AlGa$_{2}$La$_{4}$ (space group R$\bar{3}$m, #166), (10$\bar{1}$1) surface plane, slab thickness = 13.3 Å; r2SCAN; work function Φ: 2.7 eV
monoclinic C14H6AgN7O3 (space group Cm); r²SCAN+rVV10; single-crystal elastic constant C46: 1.2 GPa
Hf2Ti2Mn3Ir (space group Pmmm), +0.8% biaxial strain in the (100) plane; PBEsol; unit-cell parameter a: 3.056 Å; b-axis lattice constant: 4.377 Å; c: 8.744 Å; density: 11.50 g/cm3; mean nearest-neighbour (NN) spacing: 2.638 Å; minimum distance from Mn to its nearest neighbors: 2.597 Å
ZnSe(110) [F$\bar{4}$3m] covered by Si$_{3}$N$_{4}$(10$\bar{1}$0) [P31c]; r²SCAN+rVV10; work per unit area to separate the interface into two free surfaces: 1.27 J/m²; minimum interfacial distance: 2.00 Å; interfacial dipole shift: -0.609 eV
VAu (space group P21/m), (100) surface, 8.2 Å film; PBEsol; surface energy: 1.6 J/m²
In$_{4}$CdP$_{4}$Se (space group R3m, #160), Se-on-P antisite, Wyckoff position 3a at (0, 0, 0.05), chemical potentials most favourable to the defect; r²SCAN+rVV10 with HSE06 band edges (remark: further charges may be stable); formation energy with the Fermi level at midgap: -0.41 eV
Bi$_{2}$Zr$_{3}$Sb (space group Cmcm, #63); r²SCAN+rVV10; unscreened Drude plasma frequency ħω_p: 2.33 eV; minimum Drude plasma frequency over polarization directions: 2.18 eV; lowest plasmon energy: 16.77 eV; percentage of solar radiation absorbed by an opaque slab: 49 %; visible light transmittance of a 10 nm film: 23 %; spectral width of the hyperbolic regime: 0.00 eV
WMoS4 (space group Amm2), Ni on W's site, in the growth that favours it most; r²SCAN+rVV10 with HSE06 band edges; formation energy with the Fermi level at midgap: 2.83 eV